TaNbN2 (space group Pmm2) was studied in MACE-MPA-0 (machine-learned potential), where its conventional cell volume (4 atoms) equals 43.62 Å³.
NbMnAs (space group Pnma, no. 62) was studied in r2SCAN meta-GGA, where its unit-cell volume equals 180.4 Å³ and its number of atoms in the cell equals 12.
Within MACE-MPA-0 (machine-learned potential), Au2PtSnO4 (space group P-3m1) is found to have a unit cell volume (Z = 1) of 122.1 Å³ and a volume per atom of 15.26 Å³.
2H-silicon carbide was studied in r2SCAN+D4, where its unit cell volume (4 atoms) equals 41.07 Å³ and its volume per atom equals 10.27 Å³.
GeWO4 (space group P213, no. 198) was studied in HSE06 hybrid DFT, where its cell volume (24 atoms) equals 460.3 Å³.
Ag3PS4 (silver tetrathiophosphate) (space group Pmn21, no. 31) was studied in r2SCANh, where its cell volume (16 atoms) equals 345.1 Å³.
Within r2SCAN meta-GGA, RbCu3Sc2Te5 (space group Cmcm, no. 63) is found to have a cell volume of 1144 Å³ and a number of atoms in the cell of 44.
LuTh2SbO4 (space group P4/mmm, no. 123) was studied in r2SCAN meta-GGA, where its volume of the conventional unit cell (Z = 1) equals 141.2 Å³.